We ran PBEsol on cubic B4Sb3P (P-43m) and found that its conventional cell volume is 129.0 Å³ and its number of atoms in the cell is 8.

When Y2S2Te (P-3m1) is calculated with r²SCAN, the cell volume V (5 atoms) is 133.1 Å³ and the volume per atom is 26.62 Å³.

We ran HSE06 on Ti3O5(OH)2 (C2/m) and found that its cell volume (48 atoms) is 562.6 Å³.

We ran Stillinger-Weber (force field) on Hg4SSe3 (Amm2) and found that its unit cell volume (16 atoms) is 437.5 Å³.

We ran r2SCAN-L on tetragonal Ti3Pt4 (I4/mmm) and found that its volume of the unit cell (14 atoms) is 226.0 Å³.

When trigonal Ga7AlTe8 (P3m1) is calculated with HSE06+D3(BJ), the volume of the conventional unit cell is 461.5 Å³, the number of formula units Z is 1 and the volume per atom is 28.84 Å³.

We ran PET-OMAD-S+D3(BJ) (machine-learned potential) on monoclinic Sn3GeS8 (P2/m) and found that its unit-cell volume is 243.8 Å³ and its number of formula units Z is 1.

We ran HSE06 on Li3PoF (Pm-3m) and found that its unit cell volume (5 atoms) is 78.35 Å³.

When hexagonal La3RuIn (P63/mmc) is calculated with r²SCAN, the unit cell volume (Z = 2) is 301.2 Å³.

We ran r²SCAN on Sr2PtAg (P4/mmm) and found that its volume of the conventional unit cell is 107.5 Å³ and its number of atoms in the cell is 4.

When Ru2GeSi (P21) is calculated with PBEsol, the cell volume V (8 atoms) is 108.0 Å³.

When In2Ga5Bi7 (R3m) is calculated with r²SCAN, the unit-cell volume (hexagonal axes, 42 atoms) is 1423 Å³.

We ran PET-OMat-S (machine-learned potential) on cubic Zn4Te3O (P-43m) and found that its volume of the unit cell (8 atoms) is 194.4 Å³ and its volume per atom is 24.30 Å³.

When monoclinic K2AgAuS2 (C2/m) is calculated with r2SCANh, the unit cell volume is 400.3 Å³ and the number of atoms in the cell is 12.

When trigonal Cd2SnS3 (P-3m1) is calculated with r²SCAN, the unit-cell volume (Z = 1) is 130.5 Å³.

When hexagonal Rb3Bi (P63/mmc) is calculated with PBE, the conventional cell volume (8 atoms) is 428.7 Å³.